Computed values

La2NiN3 (Immm) / r2SCAN+SOC / orbital moments (spins along c, Ni) 0.025 μB
Bi2CuPdBa2 (P-6m2) / r2SCAN+rVV10 / field gradient Vzz (Ba) -3.10 ×10²¹ V/m² / field gradient's asymmetry (Ba) 0.00 / quadrupole coupling size (Ba) 17.7 MHz / highest NQR line (Ba) 8.85 MHz / field gradient Vzz (Pd) 4.72 ×10²¹ V/m² / field gradient's asymmetry (Pd) 0.00
cubic CaSiO3 perovskite (Pm-3m), -1.5% uniaxial strain along [001] / DD-RSH-CAM / calculated band gap 7.48 eV
Sc3MgGeN5 (Pm) / r2SCAN meta-GGA / magnetic moment 0.00 μB per atom
Ta14NbAl (Cmmm) / r2SCAN meta-GGA (remark: metallic, and in good metals electrons carry most of the heat) / bulk over shear modulus 3.33 / longitudinal sound speed 4.21 km/s / transverse sound speed 1.95 km/s / mean sound speed 2.19 km/s / Debye temperature 250 K / minimum lattice thermal conductivity 0.66 W/(m K)
ZnPdRhMn (F-43m) / r2SCAN meta-GGA / absorption of a small sphere in water (400 to 700 nm) 15 μm²/μm³ / absorption of a small sphere in water (700 to 1350 nm) 5.0 μm²/μm³
MgMnSi (P4/nmm) / rev-vdW-DF2 / magnetic moment 0.53 μB per atom
Fe2NpGe2 (C2/m) / r2SCAN meta-GGA / formation energy -0.34 eV per atom
Ga2BP3 (P3m1), under uniaxial strain of -1.2% in the [0001] direction / GW (G₀W₀@HSE06) / calculated smallest direct gap 1.937 eV
Zn4P6S18 (C2/m), nitrogen dopant on a sulfur site (NS), crystallographic site 4i, (x, y, z) = (0.4, 0, 0.12) / r2SCAN+rVV10 with HSE06 band edges / transition level above valence band (+1/-1) 0.87 eV / transition level below conduction band (+1/-1) 1.89 eV
PdSbSe (P213) / PBEsol+SOC / resistivity rise at 300 K 0.35 % per K / resistivity at 77 K 7.0 μΩ cm / resistivity of 8nm wire along best of three axes at 300 K 79 μΩ cm / current weighted mean free path at 300 K 7.6 nm / Drude lifetime at 300 K 12 fs / electronic thermal conductivity by Wiedemann Franz at 300 K 19 W/(m K)
MnZn3Se4 (P-43m) / r2SCAN shifted to the HSE06 gap / direct absorption at 589 nm 0.00 per μm / efficiency of an ideal solar cell 0.5 μm thick by direct absorption 12.8 %
SrB6 (Pm-3m) / r2SCAN meta-GGA / volume 10.5 Å³ per atom
La2O2CN2 (P-3m1) / r2SCAN meta-GGA / formation energy -2.33 eV per atom
Ag6AuIn (P4/mmm) / r2SCAN meta-GGA / reflectance (450 nm) 81 % / reflectance (550 nm) 87 % / reflectance (633 nm) 88 % / reflectance (650 nm) 88 %
LiK2As (R3m) / HSE06 hybrid DFT (remark: without LO-TO splitting) / highest zone-center phonon 279 cm⁻¹